Calculated properties

| compound | symmetry | functional | lattice thermal conductivity along a at 300 K by the Boltzmann equation in r2SCAN [W/(m K)] | lattice thermal conductivity along b at 300 K by the Boltzmann equation in r2SCAN [W/(m K)] | lattice thermal conductivity along c at 300 K by the Boltzmann equation in r2SCAN [W/(m K)] | free path beyond which half of the heat is carried at 300 K by the Boltzmann equation in r2SCAN [nm] | mean lattice thermal conductivity with one isotope of each element at 300 K by the Boltzmann equation in r2SCAN [W/(m K)] | share of the heat-carrying phonons' scattering that is by four-phonon collisions at 300 K by the Boltzmann equation in r2SCAN [%] |
|---|---|---|---|---|---|---|---|---|
| CuGaGe₂P₄ | Pc | r2SCAN+rVV10 | 49.06 | 50.36 | 46.85 | 414.7 | 52.77 | 9.8 |